How well do first-principles methods describe Cs2UO4 (I4/mmm)?

Density
- calculated, GGA-PBE: 6.26 g/cm³
- calculated, r²SCAN+rVV10: 6.65 g/cm³
- calculated, r²SCAN: 6.495 g/cm³
- calculated, r²SCAN+U: 6.48 g/cm³
- calculated, HSE06: 6.43 g/cm³
- expt.: 6.57 g/cm³ (ceramic, 298 K, theoretical density from X-ray lattice parameters, hot-pressed sample, powder XRD)
- expt.: 6.59 g/cm³ (ceramic, 298 K, theoretical density from X-ray lattice parameters, spark plasma sintered sample, powder XRD)

Lattice constant a
- calculated, HSE06: 4.396 Å
- calculated, r²SCAN: 4.403 Å
- calculated, GGA-PBEsol: 4.371 Å
- expt.: 4.38 Å (K2MgF4 type)
- expt.: 4.4 Å (ceramic, 298 K, hot-pressed sample, powder XRD)
- expt.: 4.392 Å (ceramic, 298 K, spark plasma sintered sample, powder XRD)

Lattice constant c
- calculated, HSE06: 15.08 Å
- calculated, r²SCAN: 14.98 Å
- calculated, GGA-PBEsol: 14.83 Å
- expt.: 14.79 Å (K2MgF4 type)
- expt.: 14.831 Å (ceramic, 298 K, hot-pressed sample, powder XRD)
- expt.: 14.833 Å (ceramic, 298 K, spark plasma sintered sample, powder XRD)